Computed values

crystal & space group & functional & remark & result \\
\hline
CuBSe2 & Pna2_1 & r²SCAN & - & volume of the unit cell 271.2 Å³; number of formula units Z 4; volume per atom 16.95 Å³ \\
Pd8Cd3Ga & P1 & r²SCAN & - & unit cell volume (Z = 1) 190.6 Å³ \\
PrGa2 & P6/mmm & PBE & - & cell volume V 69.60 Å³; number of atoms in the cell 3; volume per atom 23.20 Å³ \\
Ca6Zn2N & Fm-3m & BEEF-vdW & - & cell volume (36 atoms) 1020 Å³ \\
MoNCl3 & P-1 & r²SCAN & - & volume of the unit cell 526.2 Å³; number of atoms in the cell 20 \\
Zr3Ru3Ge2Si & P-62m & MACE-MPA-0 (machine-learned potential) & - & conventional cell volume (9 atoms) 147.5 Å³ \\
TiAlO3 & Pnma & SevenNet-0 (machine-learned potential) & - & cell volume 185.0 Å³; number of formula units Z 4 \\
GaAl5N6 & P3m1 & PBEsol & - & unit cell volume 127.6 Å³; number of atoms in the cell 12 \\
SrPdAu4 & P-6m2 & r²SCAN+SOC & - & unit cell volume 123.1 Å³; number of formula units Z 1; volume per atom 20.51 Å³ \\
BaSrFeBiO6 & F-43m & PBEsol & not the ground state & unit-cell volume 550.9 Å³; number of formula units Z 4 \\
Li4I3Cl & Pm-3m & r²SCAN & - & unit cell volume (8 atoms) 199.8 Å³; volume per atom 24.98 Å³ \\
Ti2CoAl3 & P4/mmm & r²SCAN & - & unit cell volume (Z = 1) 86.55 Å³; volume per atom 14.43 Å³ \\
RhPdO2 delafossite & - & r²SCAN & - & conventional cell volume (hexagonal axes) 144.4 Å³; number of formula units Z 3 \\
Mg4ZnSe5 & I4/m & MACE-MPA-0 (machine-learned potential) & - & unit cell volume 410.8 Å³; number of atoms in the cell 20 \\
WMoF6 & R-3 & r²SCAN+U & - & unit cell volume (hexagonal axes) 341.3 Å³; number of atoms in the cell 24; volume per atom 14.22 Å³ \\
Bi4As2S3 & P-3m1 & HSE06+D3 & - & cell volume V 237.0 Å³; number of atoms in the cell 9 \\
BaBi & P6_3/mmc & r²SCAN & - & volume of the unit cell 364.7 Å³; number of formula units Z 4 \\
ZnSiTeO6 & P4_2nm & r²SCAN & - & cell volume V (18 atoms) 176.4 Å³ \\
Bi2Sb4O8Se & P-1 & HSE06 & - & conventional cell volume (15 atoms) 330.1 Å³ \\
TiV5 & Cmmm & HSE12s & doubtful: it relaxed to a cell whose proportions differ from the given one's by over 8% & unit cell volume 164.2 Å³; number of atoms in the cell 12; volume per atom 13.68 Å³ \\
BaCu2P4 & I4/mmm & r²SCAN+rVV10 & - & unit cell volume (Z = 2) 262.4 Å³; volume per atom 18.74 Å³ \\
TiFeSi & Pnma & r²SCAN & - & cell volume (12 atoms) 156.5 Å³ \\
AgCu2Al4 & Fmm2 & HSE06 & - & unit cell volume 421.3 Å³; number of formula units Z 4 \\
Ba2In2P2O & I4/mmm & BLYP & - & volume of the unit cell (Z = 2) 400.3 Å³ \\
FrPbSb & C2/m & PBEsol & - & unit cell volume (12 atoms) 504.4 Å³ \\
WMo2S4Se2 & P3m1 & GFN1-xTB (tight binding) & doubtful: it relaxed to a cell whose proportions differ from the given one's by over 8% & cell volume 167.2 Å³; number of atoms in the cell 9; volume per atom 18.57 Å³ \\
Sc6IrAg5 & Immm & r²SCAN & - & unit cell volume 463.4 Å³; number of formula units Z 2 \\
GdAgIn6 & Fm-3m & r²SCAN & - & unit-cell volume 779.5 Å³; number of atoms in the cell 32; volume per atom 24.36 Å³ \\
Na2Sr3Pd & Cmmm & r²SCAN & - & unit-cell volume (12 atoms) 504.7 Å³ \\
Nb3V3Fe2 & C2/m & r²SCAN & - & unit cell volume 226.5 Å³; number of formula units Z 2 \\
EuCr4Tl8 & I4/mmm & PBE+U & - & unit cell volume 647.7 Å³; number of formula units Z 2 \\
Y2Tl2Te3S & Cm & PBEsol & - & volume of the conventional unit cell 494.1 Å³; number of atoms in the cell 16; volume per atom 30.88 Å³ \\